Task: estimate the r²SCAN result for Sr5Ag2Zn (I4/mcm).
Answer: volume of the conventional unit cell (Z = 4) 1151 Å³

Q: What does r2SCAN+rVV10 give for Ga2S3 (Cmc21)?
A: The unit-cell volume (Z = 4) is 431.2 Å³ and the volume per atom is 21.56 Å³.

Q: What does r2SCAN+rVV10 give for InSbSe3 (R3m)?
A: The cell volume V (hexagonal axes, 15 atoms) is 432.6 Å³.

Q: What does PBE give for ordered Si0.5Ge1.5N2O (P1)?
A: The unit cell volume (10 atoms) is 137.1 Å³.

Task: estimate the SevenNet-0 (machine-learned potential) result for Pd6GeSi2 (P-6).
Answer: unit cell volume (9 atoms) 134.3 Å³

Task: estimate the r2SCAN+rVV10 result for the lithium cerium nitride LiCe2N3 (Immm).
Answer: unit cell volume 179.0 Å³ and number of formula units Z 2

Q: What does PBEsol give for GaAl3BAs5 (R3m)?
A: The conventional cell volume (hexagonal axes, Z = 3) is 628.9 Å³.

Task: estimate the HSEsol result for Ta4Mn6NiAu (P-3m1).
Answer: unit cell volume (Z = 1) 156.5 Å³

Q: What does r²SCAN give for the platinum indium sulfide Pt3In2S2 (R-3m)?
A: The volume of the unit cell (hexagonal axes, 21 atoms) is 406.4 Å³.

Task: estimate the PBE result for KInZrS4 (P21/m).
Answer: cell volume (Z = 2) 385.4 Å³

Q: What does PBE give for Ti3Co3Si2Ge (P-6)?
A: The unit-cell volume is 119.2 Å³ and the number of formula units Z is 1.

Q: What does PBEsol give for Mg5MnS6 (C2/m)?
A: The conventional cell volume is 414.5 Å³ and the number of formula units Z is 2.

Task: estimate the PET-OMat-S (machine-learned potential) result for the zirconium tin selenide ZrSnSe4 (P-4m2).
Answer: conventional cell volume 154.8 Å³, number of atoms in the cell 6 and volume per atom 25.81 Å³

Task: estimate the PBE result for the Pr-Co-In compound Pr5Co2In4 (Pbam).
Answer: cell volume (22 atoms) 572.9 Å³

Task: estimate the r2SCAN-L result for NbB2 (R-3m).
Answer: volume of the conventional unit cell (hexagonal axes, Z = 3) 95.07 Å³

Q: What does PBEsol give for K2Cu2SeTe (P-6m2)?
A: The volume of the conventional unit cell is 155.4 Å³ and the number of formula units Z is 1.

Task: estimate the PBE+D3(BJ) result for the copper indium oxide CuInO2 (P4mm).
Answer: cell volume 48.49 Å³, number of formula units Z 1 and volume per atom 12.12 Å³

Q: What does r²SCAN give for the iron copper germanide FeCuGe (P4/nmm)?
A: The unit cell volume (Z = 2) is 79.86 Å³ and the volume per atom is 13.31 Å³.

Task: estimate the r²SCAN result for the scandium aluminum oxide ScAlO3 (R-3).
Answer: unit cell volume (hexagonal axes, Z = 6) 300.9 Å³ and volume per atom 10.03 Å³

Q: What does PBE give for the barium silicide BaSi2 (I4/mmm)?
A: The volume of the conventional unit cell (6 atoms) is 144.6 Å³ and the volume per atom is 24.10 Å³.

Task: estimate the SevenNet-l3i5 (machine-learned potential) result for the scandium tantalum indium carbide ScTaInC (P-6m2).
Answer: unit cell volume (Z = 2) 134.5 Å³ and volume per atom 16.81 Å³

Task: estimate the r²SCAN result for Ta5Ge2As (I4/mcm).
Answer: conventional cell volume (32 atoms) 526.4 Å³

Q: What does r²SCAN give for the Ca-Ag-Zn compound Ca4AgZn (P4/mmm)?
A: The unit cell volume (Z = 1) is 183.1 Å³ and the volume per atom is 30.52 Å³.

Task: estimate the PET-OMAD-S (machine-learned potential) result for Al2TeSSe (Cc).
Answer: unit cell volume 560.1 Å³ and number of atoms in the cell 20

Q: What does r2SCAN+D4 give for Nd(C4H10O4)Cl3·6H2O (P-1)?
A: The conventional cell volume is 749.6 Å³, the number of atoms in the cell is 80 and the volume per atom is 9.370 Å³.

Task: estimate the LDA result for the rubidium tin oxide Rb2Sn2O3 (R-3m).
Answer: unit cell volume (hexagonal axes, 21 atoms) 450.8 Å³

Task: estimate the r²SCAN result for La2LuTh4N7 (P1).
Answer: volume of the unit cell (Z = 1) 238.4 Å³ and volume per atom 17.03 Å³

Task: estimate the MACE-MPA-0 (machine-learned potential) result for the Ta-W-Li compound Ta3W3Li4 (Amm2) (remark: doubtful: it relaxed to a cell whose proportions differ from the given one's by over 8%).
Answer: unit cell volume (20 atoms) 329.6 Å³ and volume per atom 16.48 Å³

Q: What does PET-MAD-S 1.6 (machine-learned potential) give for Li2GeWSe6 (R3)?
A: The unit-cell volume (hexagonal axes, 30 atoms) is 664.2 Å³ and the volume per atom is 22.14 Å³.

Q: What does SevenNet-l3i5+D3(BJ) (machine-learned potential) give for the indium gallium scandium nitride In4GaScN6 (P3)?
A: The unit-cell volume (12 atoms) is 176.7 Å³.

Task: estimate the SevenNet-0 (machine-learned potential) result for ordered Mg0.5Zn0.5BeS2 (P-42m).
Answer: unit cell volume 143.2 Å³ and number of atoms in the cell 8

Task: estimate the rVV10 result for the zirconium tin sulfide ZrSnS4 (Cm).
Answer: conventional cell volume 282.5 Å³, number of formula units Z 2 and volume per atom 23.54 Å³